Simulation summary

r2SCAN and r2SCAN+rVV10 predicts that CdMg$_3$Te$_4$ (space group P$\bar{4}$m2) (remark: signs depend on the cell's orientation) has an electronic EO coefficient r$_{51}$^el of 2.43 pm/V and an electronic EO coefficient r$_{13}$^el of 2.40 pm/V. r2SCAN meta-GGA gives Be$_2$Zr$_3$B$_4$ (space group C2/m) an incompressibility of 197 GPa. r2SCAN meta-GGA predicts that BiSnPd$_5$ (space group P4/mmm) has an electric field gradient (EFG) V$_{zz}$ at tin nuclei of -2.76 ×10²¹ V/m², an electric field gradient asymmetry η at the tin nucleus of 0.00, an electric field gradient (EFG) V$_{zz}$ at bismuth nuclei of -21.1 ×10²¹ V/m², an electric field gradient asymmetry η at the bismuth nucleus of 0.00, a magnitude of the Bi quadrupole coupling constant of 216 MHz and a highest Bi NQR frequency of 35.9 MHz. r2SCAN meta-GGA predicts that Sc2TiMnSi2 (space group P-4m2) has an ε$_2$ at 3 eV excluding the intraband (Drude) term of 13 and an ε$_2$ at 5 eV excluding the intraband (Drude) term of 7.7.